Simulation summary

Sc<sub>3</sub>HF<sub>2</sub>Br<sub>3</sub>I<sub>3</sub> (Cm) by LAK (remark: doubtful: it includes the strain energy of another functional's geometry) => ScHBrI–ScFBrI mixing energy (R3m endmembers as reference) -3.736 meV atom⁻¹
ScPtGaGe (C2/m) by r2SCAN meta-GGA => real part of the dielectric constant at a wavelength of 633 nm 4.8, imaginary part of the relative permittivity at 633 nm 22
BaSrLa2 (P4mm) by r2SCAN meta-GGA => spectral width of the hyperbolic regime 0.00 eV, mean imaginary dielectric constant ε₂ due to interband transitions at wavelengths of 800 to 2500 nm 41
Ba<sub>2</sub>WRe<sub>2</sub>O<sub>12</sub> (P-1) by r2SCAN meta-GGA => volume per atom 18.2 Å^3/atom
La<sub>8</sub>ZnSi<sub>2</sub> (C2/m) by r2SCAN meta-GGA => nearest-neighbour La–Zn distance 3.11 Å, nearest-neighbour La–Si distance 3.18 Å
TiNb<sub>6</sub>Ga (Amm2) by DFT (PBEsol) => volume per atom 17.1 Å^3/atom
Cd<sub>2</sub>PtI<sub>8</sub> (C2/m) by r²SCAN+rVV10 => Cd-site V<sub>zz</sub> 7.22 ×10²¹ V/m², η<sub>Q</sub>(Cd) 0.33
C12H12EuNaO12 (C2221) by r²SCAN+rVV10 => rate of change of the band gap with pressure 28.3 meV/GPa, calculated band gap volume deformation potential -0.93 eV, calculated a<sub>V</sub> (lowest direct gap) -0.93 eV, logarithmic volume derivative of the magnetic moment 0.11, bulk modulus under hydrostatic loading 32.8 GPa
PdTe (F-43m) by HSE06 hybrid DFT => calculated band-gap energy 0.00 eV; vs experiment: PdTe (NiAs type, P63/mmc): band gap 0 eV (a metal, no gap)
VMn11Ga2Al2 (R-3m) by r2SCAN meta-GGA => electronic density of states at the Fermi level N(E<sub>F</sub>) 0.61 per eV per atom
SnCl<sub>4</sub>·8H<sub>2</sub>O (C2/c) by r²SCAN+rVV10 => formation enthalpy -1.12 eV/atom
Li<sub>6</sub>TaNbO<sub>8</sub> (Pm) by TASK (remark: doubtful) => electron effective mass m* 5.83 m_e
YZn<sub>3</sub>P<sub>3</sub> (P6<sub>3</sub>/mmc) by r2SCAN meta-GGA => nearest-neighbour Zn–P distance 2.29 Å, nearest-neighbour Y–P distance 2.84 Å
In<sub>7</sub>Te<sub>10</sub> (R32), Mo-on-Te substitution (site 3 of 5), 1 in 20 by HSE06 hybrid DFT => calculated max. energy gap near E<sub>F</sub> 1.397 eV, calculated energy gap between occupied and unoccupied states 1.397 eV, cell spin magnetic moment 4 Bohr magnetons, largest single-site spin moment (m<sub>max</sub>) 3.541 Bohr magnetons
ScIr2Si (Cmcm) by r2SCAN meta-GGA => density of states at the Fermi energy including spin-orbit interaction 0.62 per eV per atom, SOC-corrected cohesive energy 6.28 eV/atom
(010)-oriented alpha-Cu<sub>3</sub>V<sub>2</sub>O<sub>8</sub> surface (P-1), top layer half a layer of Cu, then O, from the bulk band edges by HSE06 hybrid DFT => valence band maximum below the vacuum level 8.01 eV
Ba<sub>2</sub>PtNiZn<sub>6</sub> (Fm-3m) by HSE06 hybrid DFT => calculated band-gap energy 0.00 eV
V<sub>6</sub>MnNi (P4/mmm) by r2SCAN meta-GGA => magnetic ordering temperature in the mean-field approximation 845 K, Weiss temperature θ<sub>W</sub> -1480 K, total magnon bandwidth W<sub>mag</sub> 545 meV
Ba<sub>2</sub>Rh<sub>2</sub>SnSi (P4mm) by r²SCAN+rVV10 => logarithmic volume derivative of the magnetic moment -1.22, bulk modulus under hydrostatic loading 24.4 GPa
Mn(HF<sub>2</sub>)F<sub>3</sub> (C2/c) by r²SCAN+U+rVV10 => magnetization M 0.43 Bohr magnetons per atom
CaHPO4·2H2O (Cc) by r²SCAN and r²SCAN+rVV10 => maximum Pockels coefficient r<sub>max</sub> 1.59 pm/V, largest product of the cubed refractive index and the Pockels coefficient 6.14 pm/V, maximum electro-optic figure of merit n³r/ε (ε along the field) 1.00 pm/V
BaMoF5 (P212121) by r²SCAN+U => effective valence band density of states (300 K) 7.7e+20 per cm³, energy offset ΔE to the next same-spin valence band 0.00 eV
Ru<sub>2</sub>Rh (Cm) by r2SCAN meta-GGA => (ρλ)_max (worst transport axis) 7.50 ×10⁻¹⁶ Ω m²
FrS<sub>2</sub>AtO<sub>8</sub> (C2/m) by r2SCAN meta-GGA => formation enthalpy -1.34 eV/atom